compound & space group & functional & remark & result \\
\hline
trigonal Hg$_2$Zn$_2$SeTe$_3$ & P3m1 & Stillinger-Weber (force field) & - & volume of the conventional unit cell (8 atoms) 236.6 Å³ \\
orthorhombic MgVO$_3$ & Cmcm & HSE06 & - & volume of the conventional unit cell 276.6 Å³; number of formula units Z 4; volume per atom 13.83 Å³ \\
Li2NiIn2O5 & C2/c & r2SCAN & - & volume of the conventional unit cell 413.6 Å³; number of atoms in the cell 40 \\
tetragonal SrCa$_2$MgRh & P4/mmm & r2SCAN & - & volume of the conventional unit cell (5 atoms) 160.6 Å³ \\
rhombohedral MnCo$_4$Ga$_3$ & R-3m & HSE06 & doubtful: the run may have ended in a false, metastable or unconverged electronic or spin state & volume of the conventional unit cell (hexagonal axes, 24 atoms) 320.5 Å³; volume per atom 13.35 Å³ \\
trigonal Cd$_2$SeTe & P3m1 & LDA & - & volume of the conventional unit cell (12 atoms) 366.0 Å³ \\
orthorhombic ZnV$_2$O$_4$(OH)$_2$ & Pnma & r2SCAN & - & volume of the conventional unit cell (Z = 4) 411.8 Å³ \\
cubic Zr$_4$Ni$_7$Ge$_6$ & Im-3m & PBEsol & - & volume of the conventional unit cell 483.1 Å³; number of formula units Z 2; volume per atom 14.21 Å³ \\
hexagonal CoRh$_3$ & P6$_3$/mmc & r2SCAN & - & volume of the conventional unit cell (Z = 2) 105.8 Å³ \\
tetragonal CsKSe & P4$_2$/mmc & SG4 & - & volume of the conventional unit cell 261.2 Å³; number of atoms in the cell 6 \\
hexagonal LaCuPb & P6$_3$mc & HSE12 & - & volume of the conventional unit cell (Z = 2) 153.5 Å³; volume per atom 25.59 Å³ \\
tetragonal Tl$_9$ScTe$_6$ & I4/m & r2SCAN+rVV10 & - & volume of the conventional unit cell (Z = 2) 1015 Å³ \\